{"formula": "Ni8Ga2P", "sg": "Immm", "xc": "r2SCAN", "resistivity times mean free path along worst axis [×10⁻¹⁶ Ω m²]": 19.4}
{"formula": "tetragonal WSi2(001) on a cubic NaF(100) substrate, coincidence cell 2", "xc": "r²SCAN+rVV10", "remark": "this method failed a lab check: work of separation", "work of separation [J/m²]": 0.411}
{"formula": "InPSeS3", "sg": "P1", "case": "temperature: 300 K", "xc": "r²SCAN+rVV10", "lattice thermal conductivity [W/(m K)]": 3.0, "isotopically pure lattice thermal conductivity [W/(m K)]": 3.1, "lattice thermal conductivity in 100 nm grains [W/(m K)]": 1.9, "lattice thermal diffusivity [mm²/s]": 2.1, "isochoric heat capacity [MJ/(m³ K)]": 1.45, "heat capacity weighted anharmonic linewidth percent of frequency": 1.3}
{"formula": "ZnMgLaSr", "sg": "F-43m", "xc": "r2SCAN", "interband ε2 (3 eV)": 6.7, "interband ε2 (5 eV)": 3.4}
{"formula": "InSc2S", "sg": "R-3m", "xc": "r2SCAN", "highest phonon energy [meV]": 45}
{"formula": "ZrHfSe2Te2", "sg": "P-3m1", "xc": "rev-vdW-DF2", "formation energy [eV per atom]": -1.09}
{"formula": "MgCu6OF11", "sg": "P1", "xc": "r²SCAN+U", "volume [Å³ per atom]": 12.2}
{"formula": "ZnPt6Mg", "sg": "Fm-3m", "xc": "r2SCAN", "density [g/cm³]": 17.48, "mean distance to the nearest neighbour [Å]": 2.766, "lattice constant a [Å]": 7.823, "mean distance from the Zn site to its 12 nearest neighbours [Å]": 2.766}
{"formula": "CrGaNiO4", "sg": "Imma", "xc": "r²SCAN+U and HSE06", "static dielectric constant": 9.1}
{"formula": "ZnSc2Ge2(201) slab", "sg": "P4/mbm", "xc": "r2SCAN", "surface energy [J/m²]": 1.16}
{"formula": "La3MnAlS7", "sg": "P63", "xc": "r2SCAN", "mean linear thermal expansion (1000 K) [ppm/K]": 11.5, "mean linear thermal expansion (1300 K) [ppm/K]": 11.6}
{"formula": "SnIr2Ti2", "sg": "P4/mbm", "xc": "r2SCAN", "field gradient Vzz (Ti) [×10²¹ V/m²]": 6.01, "field gradient's asymmetry (Ti)": 0.43, "quadrupole coupling size (Ti) [MHz]": 35.9, "highest NQR line (Ti) [MHz]": 7.55, "field gradient Vzz (Sn) [×10²¹ V/m²]": 5.49, "field gradient's asymmetry (Sn)": 0.00}
{"formula": "MnN", "sg": "P4/mmm", "xc": "r2SCAN", "volume [Å³ per atom]": 9.4}
{"formula": "MoAsP", "sg": "Pmc21", "case": "SL with (m, n) = (1, 1)", "xc": "PBEsol", "density of states within about 0.4 eV of the Fermi level [states/eV per atom]": 0.222}
{"formula": "TiCoRuGa", "sg": "F-43m", "xc": "the RPA on the bulk modulus (on r²SCAN's orbitals)", "bulk modulus by the RPA [GPa]": 206}
{"formula": "ZrSc2B6", "sg": "P6/mmm", "xc": "r2SCAN", "states at the Fermi level per eV per atom of its element (Sc 3d)": 0.52, "states at the Fermi level per eV per atom of its element (Zr 4d)": 0.53, "states at the Fermi level per eV per atom of its element (B 2p)": 0.097}
{"formula": "Ti3Cu4", "sg": "I4/mmm", "case": "+2% biaxial strain in the (001) plane, other dimensions held", "xc": "r2SCAN", "lowest optical phonon at the zone centre (negative if imaginary) [cm⁻¹]": 110.8}
{"formula": "AgCuMgY", "sg": "F-43m", "xc": "r2SCAN", "plasma frequency [eV]": 5.55, "rms Fermi velocity [×10⁵ m/s]": 5.93, "resistivity times mean free path [×10⁻¹⁶ Ω m²]": 10.1}
{"formula": "double perovskite MoMnBa2O6(111) slab", "sg": "Fm-3m", "case": "terminated by a half-occupied layer of Mn, with BaO3 beneath", "xc": "r²SCAN+U", "moment within spheres of topmost atoms (Mn) [μB]": 3.72}
{"formula": "AuMo2Hf3", "sg": "P4/mmm", "xc": "r2SCAN", "states at the Fermi level [per eV per atom]": 0.84}
{"formula": "AlIn5P6", "sg": "R3", "xc": "r2SCAN", "remark": "doubtful: two programs disagree under PBEsol", "formation energy [eV per atom]": -0.43}
{"formula": "alpha-titanium(III) oxide", "xc": "r2SCAN", "elastic constant C66 [GPa]": 99.7}
{"formula": "GaPd2Ba", "sg": "P63/mmc", "xc": "r2SCAN", "plasma frequency [eV]": 4.48, "rms Fermi velocity [×10⁵ m/s]": 6.16, "resistivity times mean free path [×10⁻¹⁶ Ω m²]": 16.1, "lowest plasma frequency [eV]": 1.69, "highest plasma frequency [eV]": 5.36, "resistivity times mean free path along best axis [×10⁻¹⁶ Ω m²]": 11.6}
{"formula": "Al3NiCoRu", "sg": "P4mm", "case": "(110) in-plane biaxial strain of +2%, no out-of-plane cell relaxation", "xc": "r2SCAN", "mean distance to the nearest neighbour [Å]": 2.511, "shortest distance from Ni to its first shell of neighbours [Å]": 2.508, "longest distance from Ni to its first shell of neighbours [Å]": 2.957}
{"formula": "CdAgLaAs2", "sg": "P3m1", "xc": "HSE06", "density [g/cm³]": 6.948, "mean distance to the nearest neighbour [Å]": 2.780, "lattice constant a [Å]": 4.433, "lattice constant c [Å]": 7.148, "mean distance from the As site to its 7 nearest neighbours [Å]": 2.887}
{"formula": "VLuO3 perovskite(001) slab", "case": "7.7 Å thick film", "xc": "r2SCAN", "magnetic moment [μB per atom]": 0.40}
{"formula": "Rb4HI3", "sg": "Pm-3m", "xc": "PET-OMAD-S (machine-learned potential)", "bulk modulus [GPa]": 12}
{"formula": "Fe2RuGe", "sg": "Pmmm", "xc": "r2SCAN", "unscreened plasma energy of free electrons [eV]": 3.95, "least unscreened plasma energy over polarisations [eV]": 1.22, "lowest plasmon [eV]": 20.23, "sunlight absorbed by an opaque piece [%]": 40, "daylight through a 10 nm film [%]": 18, "width of hyperbolic range [eV]": 0.13}
{"formula": "NiSr2Ge", "sg": "R3m", "xc": "HSE06", "density of states within about 0.4 eV of the Fermi level [states/eV per atom]": 0.609}
{"formula": "Cr(110)/ML phosphorene contact", "xc": "r²SCAN+rVV10", "remark": "the sheet didn't stay whole", "unrelaxed work of separation [J/m²]": 5.94, "spacing [Å]": 1.70, "work function of the contact [eV]": 5.00, "change of vacuum level on adding the sheet [eV]": -0.717}
{"formula": "CaSrGe4", "sg": "F-43m", "xc": "r2SCAN", "energy above hull [meV/atom]": 197, "cohesive energy [eV/atom]": 3.60, "density [g/cm³]": 4.98}
{"formula": "cubic ScB12(100) on an orthorhombic BiGaO3(001) substrate", "xc": "r²SCAN+rVV10", "shortest distance across [Å]": 1.41, "interface dipole [eV]": -0.334}